{"formula": "cubic NbN", "xc": "PBE", "unit cell volume [Å³]": 86.25, "number of formula units Z": 4}
{"formula": "MoP", "sg": "Pnma", "xc": "PET-OMAD-S (machine-learned potential)", "unit cell volume [Å³]": 113.4, "number of formula units Z": 4}
{"formula": "SrSnSe3", "sg": "Pm-3m", "xc": "r2SCAN-L", "unit cell volume [Å³]": 147.7, "number of formula units Z": 1}
{"formula": "SiBi4Te7", "sg": "P-3m1", "xc": "rev-vdW-DF2", "unit-cell volume (12 atoms) [Å³]": 395.5}
{"formula": "chromite (FeCr2O4)", "xc": "r2SCAN0", "unit cell volume [Å³]": 581.8, "number of atoms in the cell": 56}
{"formula": "CdHgZnSe3", "sg": "P3m1", "xc": "MS2", "unit cell volume [Å³]": 160.2, "number of formula units Z": 1}
{"formula": "MgZr3", "sg": "P-6m2", "xc": "WC", "cell volume [Å³]": 90.07, "number of formula units Z": 1, "volume per atom [Å³]": 22.52}
{"formula": "MnS2", "sg": "P-1", "xc": "PBE+D3(BJ)", "unit cell volume (12 atoms) [Å³]": 187.5}
{"formula": "InSe", "sg": "F-43m", "xc": "PBE+D3(BJ)", "volume of the unit cell (Z = 4) [Å³]": 275.2}
{"formula": "SrLaIn", "sg": "Pnma", "xc": "r2SCAN", "unit cell volume (12 atoms) [Å³]": 419.8}
{"formula": "MgSc3Au2", "sg": "P4/mmm", "xc": "PET-OMat-S (machine-learned potential)", "cell volume V (6 atoms) [Å³]": 124.1}
{"formula": "Ca2Au2Pb", "sg": "P4/mbm", "xc": "r2SCAN", "unit cell volume [Å³]": 249.0, "number of formula units Z": 2, "volume per atom [Å³]": 24.90}